DFT results

r2SCAN+rVV10 predicts that BaLaAuTe3 in Pnma has a nearest neighbours (Au–Te) of 2.76 Å, a nearest neighbours (La–Te) of 3.18 Å and a nearest neighbours (Ba–Te) of 3.48 Å. r²SCAN predicts that Sr4AuIn in No. 15 has a nearest neighbours (Sr–Au) of 3.22 Å and a nearest neighbours (Sr–In) of 3.45 Å. r²SCAN gives Y7Sn3C2 in No. 139 a nearest neighbours (Y–C) of 2.42 Å and a nearest neighbours (Y–Sn) of 3.16 Å. r²SCAN gives La2Ru3Zn in No. 166 a nearest neighbours (Ru–Zn) of 2.71 Å and a nearest neighbours (La–Ru) of 3.18 Å. r²SCAN gives Zr3CoCu2 in No. 65 a nearest neighbours (Zr–Co) of 2.76 Å and a nearest neighbours (Zr–Cu) of 2.81 Å. r2SCAN+rVV10 gives Rb3YSc2Se6 in No. 12 a nearest neighbours (Sc–Se) of 2.75 Å, a nearest neighbours (Y–Se) of 2.86 Å and a nearest neighbours (Rb–Se) of 3.33 Å. r²SCAN gives ErTmF6 in No. 225 a nearest neighbours (Tm–F) of 2.13 Å and a nearest neighbours (Er–F) of 2.15 Å. r2SCAN+rVV10 predicts that AgMg2InTe4 in No. 121 has a nearest neighbours (Mg–Te) of 2.78 Å, a nearest neighbours (Ag–Te) of 2.79 Å and a nearest neighbours (In–Te) of 2.80 Å. r²SCAN gives Nb4FeSi3 in No. 140 a nearest neighbours (Fe–Fe) of 2.45 Å, a nearest neighbours (Si–Si) of 2.45 Å, a nearest neighbours (Fe–Si) of 2.46 Å and a nearest neighbours (Nb–Si) of 2.61 Å. r²SCAN predicts that Bi2PdIrO8 in No. 10 has a nearest neighbours (Ir–O) of 1.89 Å, a nearest neighbours (Pd–O) of 2.00 Å and a nearest neighbours (Bi–O) of 2.17 Å. r2SCAN+rVV10 predicts that K3Ce2ScSe6 in No. 12 has a nearest neighbours (Sc–Se) of 2.78 Å, a nearest neighbours (Ce–Se) of 2.97 Å and a nearest neighbours (K–Se) of 3.24 Å. r2SCAN+rVV10 gives C20H18OS in No. 4 a nearest neighbours (C–H) of 1.08 Å, a nearest neighbours (C–O) of 1.22 Å, a nearest neighbours (C–C) of 1.36 Å and a nearest neighbours (C–S) of 1.70 Å. r²SCAN gives Sc4Pd2ZnAl in No. 166 a nearest neighbours (Sc–Pd) of 2.83 Å, a nearest neighbours (Sc–Zn) of 2.83 Å and a nearest neighbours (Sc–Al) of 2.90 Å. r²SCAN predicts that HoWO4Cl in No. 12 has a nearest neighbours (W–O) of 1.75 Å, a nearest neighbours (Ho–O) of 2.26 Å and a nearest neighbours (Ho–Cl) of 2.70 Å. r²SCAN gives La(BH4)3 in No. 226 a nearest neighbours (B–H) of 1.22 Å and a nearest neighbours (La–H) of 2.46 Å. r²SCAN gives LaScMg4 in No. 8 a nearest neighbours (Mg–Mg) of 2.97 Å, a nearest neighbours (La–Mg) of 3.28 Å and a nearest neighbours (Sc–Mg) of 3.28 Å. r²SCAN predicts that Hf3Rh2C2 in No. 139 has a nearest neighbours (Rh–C) of 2.10 Å, a nearest neighbours (Hf–C) of 2.22 Å and a nearest neighbours (Hf–Rh) of 2.74 Å. r2SCAN+U gives Pb2Cu3B4O11 in P2/c a nearest neighbours (B–O) of 1.36 Å, a nearest neighbours (Cu–O) of 1.89 Å and a nearest neighbours (Pb–O) of 2.38 Å. r2SCAN+rVV10 gives FrAgO in I4/mmm a nearest neighbours (Ag–O) of 2.05 Å and a nearest neighbours (Fr–O) of 3.01 Å. r²SCAN gives Ce (cerium) in No. 63 a nearest neighbours (Ce–Ce) of 2.86 Å. r2SCAN+rVV10 predicts that Zn2NpI8 in C2/m has a nearest neighbours (Zn–I) of 2.50 Å and a nearest neighbours (Np–I) of 3.00 Å. r²SCAN gives Au2SnSb in No. 123 a nearest neighbours (Au–Sb) of 2.85 Å and a nearest neighbours (Au–Sn) of 2.85 Å. r²SCAN gives NiCr5S8 in No. 2 a nearest neighbours (Cr–S) of 2.34 Å and a nearest neighbours (Ni–S) of 2.42 Å. r2SCAN+rVV10 predicts that La2PI2 in No. 164 has a nearest neighbours (La–P) of 2.97 Å and a nearest neighbours (La–I) of 3.28 Å. r²SCAN gives LuY3O6 in No. 5 a nearest neighbours (Lu–O) of 2.20 Å and a nearest neighbours (Y–O) of 2.23 Å. r²SCAN predicts that Th2PaN3 in No. 12 has a nearest neighbours (Pa–N) of 2.42 Å and a nearest neighbours (Th–N) of 2.54 Å. r²SCAN predicts that YbCuGe in No. 194 has a nearest neighbours (Cu–Ge) of 2.41 Å and a nearest neighbours (Yb–Cu) of 3.07 Å. r²SCAN predicts that La8Mg3 in No. 12 has a nearest neighbours (La–Mg) of 3.36 Å. r²SCAN predicts that NbMnSi in Pnma has a nearest neighbours (Mn–Si) of 2.37 Å and a nearest neighbours (Nb–Si) of 2.62 Å. r²SCAN predicts that LaYSc2 in No. 38 has a nearest neighbours (Sc–Sc) of 3.15 Å, a nearest neighbours (Y–Sc) of 3.42 Å and a nearest neighbours (La–La) of 3.46 Å. r²SCAN gives Pt3Zn2Ga in Cmmm a nearest neighbours (Pt–Ga) of 2.65 Å and a nearest neighbours (Pt–Zn) of 2.66 Å. r²SCAN predicts that ordered Au3In0.75Al0.25 in No. 123 has a nearest neighbours (Au–Al) of 2.84 Å, a nearest neighbours (Au–Au) of 2.84 Å and a nearest neighbours (Au–In) of 2.94 Å.